formula, space group, theory, result
Sc₂V₃O₈, C2/m, r²SCAN, cell volume V (Z = 2) 297.4 Å³
Rb₂Mg₂SbBi, P4mm, HSE06, unit cell volume 210.5 Å³; number of atoms in the cell 6; volume per atom 35.08 Å³